DFT results

When Ba3Zn3(TeO6)(PO4)2 (P321) is calculated with r2SCAN meta-GGA, the max. polar LO freq. is 1099 cm-1.

When triclinic PbCuHF6 (P-1) is calculated with r2SCAN meta-GGA, the calculated lowest direct bandgap is 1.25 eV and the calculated electronic band gap Eg with SOC included is 1.11 eV.

We ran r2SCAN+rVV10 on monoclinic ordered Cs1.5Na0.5ThTe3 (C2/m) and found that its band center ε_5s − E_VBM of occupied Te states is -9.92 eV, its tellurium 5p occupation number per atom is 4.8 and its band center ε_5p − E_VBM of occupied Te states is -1.40 eV.

When monoclinic C3H3AgN2O3S (P21/c) is calculated with r2SCAN+rVV10, the hole density-of-states effective mass is 15 m_0, the effective density of states at the valence band edge at 300 K is 1.4e+21 cm^-3 and the splitting of the top two valence bands is 0.00 eV.

When MgGaAlSe4 (I-4) (at 600 K) is calculated with r2SCAN+rVV10, the phononic part of the thermal conductivity is 3.6 W/m-K, the κL (isotopically pure) is 3.6 W/m-K, the lattice thermal conductivity κL for 100 nm grains is 2.4 W/m-K, the lattice thermal diffusivity αL is 2.2 mm²/s, the constant-volume heat capacity is 1.61 MJ/(m³ K) and the anharmonic linewidth/frequency (heat-capacity-weighted, %) is 2.1.

We ran r2SCAN meta-GGA on MnFe4IrSi2 (P-4m2) and found that its Drude plasma frequency is 4.81 eV, its root mean square (RMS) electron velocity on the Fermi surface is 4.79 ×10⁵ m/s, its ρ0 × λ is 11.7 ×10⁻¹⁶ Ω m², its min. plasma freq. is 4.21 eV, its largest intraband plasma frequency is 5.09 eV and its ρλ along the most favorable axis is 10.3 ×10⁻¹⁶ Ω m².

When TiO2 (C2/m) is measured, the band gap is 3.0 eV (TiO2 (B), n-type). When TiO2(B) (C2/m) is calculated with HSE06 hybrid DFT, the calculated energy gap is 4.38 eV.

We ran rMS-RPBEl on NaLiHgSiSe4 (I-4) and found that its calculated energy gap is 1.12 eV.

When a Ba monovacancy (VBa) in tetragonal barium calcium tungstate (Ba2CaWO6) (I4/m) is calculated with HSE06 hybrid DFT, the E(0/2-) - E_VBM is 1.05 eV and the E_CBM - E(0/2-) is 3.28 eV.

We ran BEEF-vdW on cubic NbRb2I6 (Fm-3m) and found that its Voigt-Reuss-Hill Poisson ratio ν_VRH is 0.292, its vL (polycrystal) is 1.830 km s⁻¹, its transverse wave speed cT in a polycrystalline solid is 0.992 km s⁻¹ and its θD^el is 92.79 K.

Experimentally, MgSe (rock salt, Fm-3m) has a refractive index of 2.44 (at 589 nm). When wurtzite magnesium selenide is calculated with r2SCAN and r2SCAN+rVV10, the ordinary index of refraction no (E ⊥ c) is 2.050 and the refractive index nc (E ∥ c) is 2.074.

When hole carriers in B2 cesium bromide is calculated with r2SCAN with spin–orbit coupling, the thermoelectric power at 600 K and a carrier density of 1e+18 cm⁻³ is 783 μV/K, the thermoelectric power at 600 K and a carrier density of 1e+19 cm⁻³ is 585 μV/K, the thermoelectric power at 600 K and a carrier density of 1e+20 cm⁻³ is 389 μV/K and the thermoelectric power at 600 K and a carrier density of 1e+21 cm⁻³ is 214 μV/K.

We ran HSE06 hybrid DFT on an O substitutional on F (OF) in tetragonal AgBaSF (P4/nmm) (remark: further charges may be stable) and found that its E(0/-) - E_VBM is 0.07 eV and its E_CBM - E(0/-) is 2.45 eV.

When orthorhombic CoNiCuS4 (Imma) is calculated with r2SCAN meta-GGA, the unscreened free-electron (Drude) plasma energy is 1.52 eV, the smallest principal Drude plasma energy ħω_p is 1.44 eV, the lowest volume plasmon energy Ep is 21.64 eV, the solar absorptance of an opaque sample is 53 %, the daylight transmittance of a 10 nm film is 26 % and the spectral extent of optical hyperbolicity is 0.00 eV.

We ran r2SCAN meta-GGA on Ga4Si (P2/c) and found that its mass per unit volume is 5.20 g/cc, its energy of cohesion is 3.17 eV atom⁻¹ and its N(EF) is 0.151 per eV per atom.

When tetragonal ordered Hf0.5Ti0.5N (I41/amd) is calculated with r2SCAN meta-GGA, the N(EF) is 0.38 per eV per atom.

When hole carriers in filled skutterudite Ru4ThP12 is calculated with r2SCAN with spin–orbit coupling (remark: The undoped crystal's own electrons and holes change the coefficient by 10 μV/K or more up to 10¹⁸ per cm³ at 300 K, up to 10¹⁹ at 600 K and up to 10²⁰ at 900 K, and the second set's often at heavier doping and lower temperature too. Those values hang on the gap, and on giving electrons and holes the same relaxation time. r2SCAN usually makes a gap too narrow. HSE06 gives these bands a gap of 0.37 eV), the thermoelectric power at 600 K and a carrier density of 1e+18 cm⁻³ is 83 μV/K, the thermoelectric power at 600 K and a carrier density of 1e+19 cm⁻³ is 121 μV/K and the thermoelectric power at 600 K and a carrier density of 1e+20 cm⁻³ is 78 μV/K.

When orthorhombic TaTi2La3O11 (Pmc21) is calculated with r2SCAN meta-GGA, the splitting of the top two valence bands is 0.00 eV.

When a neutral Zr antisite on the Hf site (ZrHf) in tetragonal Zr3HfCN3 (P4mm) (32-atom supercell, elemental reference states) is calculated with MS1 (remark: doubtful: it includes the strain energy of another functional's geometry), the defect formation enthalpy ΔHf is -0.09 eV.

We ran r2SCAN with spin–orbit coupling on monoclinic TaRbOBr2Cl2 (C2) and found that its band gap Eg including spin-orbit coupling (r2SCAN) is 2.48 eV.

We ran r2SCAN+rVV10 on monoclinic AuBa6As2N (P21/c) and found that its DOS at EF with SOC is 0.19 per eV per atom.

We ran DD-RSH-CAM on a N substitutional on Se (NSe) in stannite copper cadmium germanium selenide and found that its E(0/-) - E_VBM is 0.70 eV and its E_CBM - E(0/-) is 0.50 eV.

When monoclinic Hf2Se3 (Cc) is calculated with DFT (PBEsol), the electron-phonon resistivity at 300 K along the direction of highest conductivity is 71.41 μΩ cm, the ρ_max/ρ_min over crystal directions is 7.03, the resistivity due to phonon scattering at 77 K, calculated with Ziman's formula is 22.25 μΩ cm, the temperature coefficient of resistivity (TCR) due to electron-phonon scattering at 300 K is 0.343 % per K, the Drude scattering time τ at 300 K is 4.5 fs and the Drude plasma frequency ωp from PBEsol is 3.26 eV.

We ran HSE06 with spin–orbit coupling on electrons in LaInTeO6 (P312) and found that its thermoelectric power at 900 K and a carrier density of 1e+18 cm⁻³ is -543 μV/K, its thermoelectric power at 900 K and a carrier density of 1e+19 cm⁻³ is -346 μV/K and its thermoelectric power at 900 K and a carrier density of 1e+20 cm⁻³ is -163 μV/K.